DFT results

Formula & Space group & System & Method & Remark & Result \\
\hline
ordered TiCl$_{1.5}$Br$_{1.5}$ & Amm2 & - & HSE06+D3(BJ) & - & theoretical smallest direct gap 1.576 eV \\
ordered Hf$_{0.8}$Zr$_{0.2}$S$_{2}$ & C2/m & shear strain of +4.5% between the [010] and [001] directions & r²SCAN+D3(BJ) & - & theoretical band gap 1.24 eV \\
monoclinic PrCuS₂ & P2₁/c, no. 14 & - & DFT-r2SCAN & - & bulk modulus 78 GPa \\
GaN channel with a Pr$_{0.9}$Sc$_{0.1}$O$_{1.5}$ dielectric & - & - & r²SCAN with hybrid band edges & a learned potential made the glass; 4f levels left out & hole barrier 0.355 eV \\
Al$_{4}$Y$_{4}$O$_{11}$ & P1 & Co atom occupying an Al lattice site & r²SCAN, against HSE06's band edges & - & defect's donor level, below the conduction-band bottom 2.45 eV; defect's acceptor level, above the valence-band top 0.47 eV; defect's deepest level, from the nearer band edge 0.78 eV; peak of the defect's emission 1.00 eV; defect's classical barrier to capture 0.26 eV \\
a-La$_{2}$Si$_{2}$O$_{7}$ & - & interstitial O, averaged over sites & DFT-HSE06 & this method missed its lab check; a learned potential made the glass; only 2 of 6 sites gave a value & vertical level above valence band (charge 0 to +1) -0.21 eV; vertical level below conduction band (charge 0 to +1) 6.24 eV \\
V4O9 & C2/m & - & r²SCAN+U and PBEsol+U & - & highest polar longitudinal frequency 1064 cm-1 \\
InTa$_{6}$Sb (100) & Pm$\bar{3}$ & - & DFT-PBEsol & - & surface energy 2.24 J/m2 \\
NaGaO$_{2}$ (sodium metagallate) & I$\bar{4}$2d & biaxially strained by -1% in the (100) plane & DFT-PBEsol & - & energy relative to the unstrained cell 1.049 meV/atom; mean in-plane stress, positive in tension -1.315 GPa \\
Bi$_{4}$Sb$_{2}$S$_{3}$ & P$\bar{3}$m1 & - & HSE06+D3 & - & density 7.612 g/cm³; mean distance to the nearest neighbour 2.882 Å; lattice constant a 4.208 Å; lattice constant c 16.73 Å; mean distance from the Sb site to its 6 nearest neighbours 3.125 Å \\
BaB2PbO6 & R-3 & - & HSE06+BSE & - & binding energy of the lowest direct exciton 1.038 eV; energy of the lowest bright exciton 3.409 eV; refractive index at 589 nm with excitons 1.991 \\
PdRh$_{2}$Cr & R$\bar{3}$m & - & DFT-r2SCAN & - & volume 13.9 Å³/atom \\
AlCu$_{5}$Si$_{2}$ & Pbam & - & DFT-r2SCAN & - & interband ε2 (0.5 eV) 70; interband ε2 (0.75 eV) 61; interband ε2 (1 eV) 49; interband ε2 (1.25 eV) 36; interband ε2 (1.5 eV) 26; interband ε2 (2 eV) 14 \\
PbGeSi$_{3}$ & R3m & - & PET-OMat-S (machine-learned potential) & without LO-TO splitting & highest zone-center phonon frequency 450 cm-1 \\
Y$_{4}$AsS$_{3}$ & R$\bar{3}$m & - & DFT-r2SCAN & - & density 4.97 g/cm³; energy above competing phases 9 meV/atom; cohesive energy 5.69 eV/atom; states at Fermi level 0.40 per eV per atom \\
BaPd2In9 & P6/mmm & - & DFT-r2SCAN & - & volume 25.6 Å³/atom \\
GaAu$_{3}$Cu & P$\bar{1}$ & - & DFT-r2SCAN & - & elastic constant (C24) -0.7 GPa; elastic constant (C25) 1.6 GPa; elastic constant (C26) 7.4 GPa; elastic constant (C34) 1.6 GPa; elastic constant (C35) 5.3 GPa; elastic constant (C36) -2.2 GPa \\
Ir$_{3}$Sc$_{5}$ & P4/ncc & - & DFT-r2SCAN & - & net magnetic moment 0.00 μB/atom \\
ordered PbSnS$_{0.5}$Se$_{1.5}$ & Pmm2 & ε = +1.5% along [010], all other strain components zero & WC & - & theoretical band gap 0.00 eV \\
calcite-type gallium orthoborate & R$\bar{3}$c & - & DFT-r2SCAN & - & Frohlich binding (hole) 306 meV; Frohlich binding (electron) 160 meV \\
Pd$_{2}$Se$_{3}$ & - & neutral Pd monovacancy in a sheet, calculated in a cell of 20 atoms & DFT-r2SCAN & - & height between the outermost atoms 3.873 Å; mean outward shift of the defect site's first shell of neighbours -0.011 Å; largest shift of a host atom 0.150 Å \\
Er$_{2}$HoCs$_{3}$S$_{6}$ & C2/m & - & r²SCAN+rVV10 shifted to the HSE06 gap & 4f levels left out & onset of direct absorption at 1 per μm 3.63 eV; theoretical onset above band gap 0.64 eV; onset of direct absorption at 10 per μm 3.79 eV; direct absorption at 589 nm 0.00 per μm; efficiency of an ideal solar cell 0.5 μm thick by direct absorption 0.6 % \\
MgZnSe2 & Cm & Li on Mg's site, site 2a at 0 0 0, in the growth that favours it most & r²SCAN+rVV10 with HSE06 band edges & further charges may be stable & formation energy with Fermi level in mid gap 0.09 eV \\
GeNb$_{3}$O$_{6}$ & P6$_{3}$/mcm & - & DFT-r2SCAN & - & mean interband ε2 from 800 to 2500 nm 0.84 \\
Cr3S4-type Ti$_{2}$FeS$_{4}$ & C2/m & - & DFT-r2SCAN & - & elastic constant (C46) -9.5 GPa \\
ZrCuIn & F-43m & - & DFT-r2SCAN & - & elastic constant (C11) 204 GPa; elastic constant (C12) 62.7 GPa; elastic constant (C44) 59.7 GPa \\
HgAg$_{2}$SI$_{2}$ & Cmc2$_{1}$ & - & r²SCAN+rVV10 and r²SCAN & - & largest longitudinal e 0.30 C/m²; size of hydrostatic d 2.4 pC/N; largest thickness coupling k2 2.0 %; largest clamped film e31f 0.24 C/m²; largest harvesting figure 0.75 GPa \\
BaMg2AgSi & I4mm & - & DFT-HSE06 & - & theoretical band gap 0.00 eV \\
CsF$_{2}$ & I4/mmm & - & DFT-r2SCAN & - & energy above hull 0.0 meV/atom; cohesive energy 2.86 eV/atom; density 4.11 g/cm³ \\
Au$_{4}$Sr$_{3}$P$_{2}$ & C2/m & - & DFT-r2SCAN & - & formation energy -0.94 eV/atom \\
C$_{22}$H$_{28}$N$_{2}$O$_{6}$ & P$\bar{1}$ & - & r²SCAN+rVV10 & - & electron mass (at 5° from a) 13 m_e; electron mass (at 10° from b) 30 m_e \\
GeSe2 & Fdd2 & As on Ge's site, site 16b at 0.12 0.14 -0.02 & DFT-HSE06 & - & transition level above valence band (+1/0) 1.40 eV; transition level below conduction band (+1/0) 1.08 eV; transition level above valence band (0/-1) 1.52 eV; transition level below conduction band (0/-1) 0.96 eV \\